Calculated properties

Calculations on anatase TiO2 (space group I41/amd) with r²SCAN yield a structural energy difference relative to the P21/c form of -40.72 meV/atom.